DFT results

With PBEsol, we obtain for Pb<sub>4</sub>TaNbO<sub>9</sub> (space group P3c1, trigonal) an electron effective mass m* of 0.78 m_0.
With r²SCAN+rVV10, we obtain for YZrSb<sub>2</sub> (space group R-3m, rhombohedral) a DOS at the Fermi level of 0.56 per eV per atom.